HSE06 + SOC predicts that CB electrons in Na2AuAs (#63) has a Seebeck coefficient at 900 K and a carrier concentration of 1e+18 cm⁻³ of -299 uV/K, a Seebeck coefficient at 900 K and a carrier concentration of 1e+19 cm⁻³ of -339 uV/K and a Seebeck coefficient at 900 K and a carrier concentration of 1e+20 cm⁻³ of -167 uV/K.
HSE06 + SOC predicts that electrons in Pb3Zr2TiO9 (Cm) has a Seebeck coefficient at 900 K and a carrier concentration of 1e+18 cm⁻³ of -639 uV/K, a Seebeck coefficient at 900 K and a carrier concentration of 1e+19 cm⁻³ of -441 uV/K, a Seebeck coefficient at 900 K and a carrier concentration of 1e+20 cm⁻³ of -249 uV/K and a Seebeck coefficient at 900 K and a carrier concentration of 1e+21 cm⁻³ of -85 uV/K.